First-principles data

CuAl (11-2) (C2/m) contact to C (110) (Fd-3m) by r2SCAN+rVV10 with HSE06 band edges (remark: this method failed a lab check: a barrier's change between two metals on one substrate) => electron barrier 4.23 eV, hole barrier 1.08 eV
Rb2Sb2OF10 (P21/c) by r2SCAN => field gradient Vzz (O) 13.1 ×10²¹ V/m², field gradient's asymmetry (O) 0.61, quadrupole coupling size (O) 8.08 MHz, highest NQR line (O) 2.28 MHz
Sr2CuO2F2 (I4/mmm, tetragonal) by r2SCAN => mean on site force constant (Sr) 135 N/m, mean on site force constant (Cu) 181 N/m, mean on site force constant (O) 118 N/m, mean on site force constant (F) 82 N/m
Cu3SbTe4(102) slab (I-42m, tetragonal) by r2SCAN => work function 5.1 eV
ZrN (P63/mmc, hexagonal) by r2SCAN => permittivity at 633 nm (ε1) 3.9, permittivity at 633 nm (ε2) 5.0
In5Ge(010) slab (Cmmm, orthorhombic), 8.2 Å film by HSE03 (remark: doubtful: it includes the strain energy of another functional's geometry) => surface energy 0.3 J/m²
CaCu (Cmcm, orthorhombic) by r2SCAN => nearest neighbours (Cu–Cu) 2.45 Å, nearest neighbours (Ca–Cu) 2.99 Å
TlCuTiSe3 (P21/m) by PET-OMAD-S (machine-learned potential) => shear modulus (Hill average) 14.61 GPa, Young's modulus (Hill average) 38.97 GPa, Poisson's ratio (Hill average) 0.333, longitudinal speed of sound in a polycrystal 2.895 km/s, transverse speed of sound in a polycrystal 1.447 km/s, elastic Debye temperature 172.7 K